Simulation summary

DFT (r2SCAN) predicts that Ni7Fe (Fm-3m, #225) has an avg. Bader vol. (Fe) of 10.1 Å3 and an avg. Bader vol. (Ni) of 10.8 Å3. r2SCAN+U+rVV10 predicts that TiAl2Cl8 (C2/c, #15) has an avg. Bader vol. (Al) of 4.6 Å3, an avg. Bader vol. (Ti) of 12.1 Å3 and an avg. Bader vol. (Cl) of 32.4 Å3. r2SCAN+U predicts that MnFeO4B (Pnma, #62) has an avg. Bader vol. (Mn) of 9.6 Å3, an avg. Bader vol. (Fe) of 7.9 Å3, an avg. Bader vol. (B) of 1.6 Å3 and an avg. Bader vol. (O) of 13.1 Å3. DFT (r2SCAN) predicts that PdZr6Te2 (P-62m, #189) has an avg. Bader vol. (Zr) of 18.4 Å3, an avg. Bader vol. (Pd) of 25.8 Å3 and an avg. Bader vol. (Te) of 30.5 Å3. DFT (r2SCAN) predicts that NiTi6S2 (P-62m, #189) has an avg. Bader vol. (Ti) of 11.8 Å3, an avg. Bader vol. (Ni) of 19.4 Å3 and an avg. Bader vol. (S) of 19.9 Å3. DFT (r2SCAN) gives Sn3MnV12 (Pmmm, #47) an avg. Bader vol. (V) of 12.6 Å3, an avg. Bader vol. (Mn) of 16.2 Å3 and an avg. Bader vol. (Sn) of 21.8 Å3. DFT (r2SCAN) predicts that Zn5AuNi6 (P2/m, #10) has an avg. Bader vol. (Ni) of 11.8 Å3, an avg. Bader vol. (Au) of 17.4 Å3 and an avg. Bader vol. (Zn) of 11.2 Å3. r2SCAN+rVV10 gives Ba8As3P2 (P2/m, #10) an avg. Bader vol. (Ba) of 34.4 Å3, an avg. Bader vol. (As) of 48.4 Å3 and an avg. Bader vol. (P) of 49.0 Å3.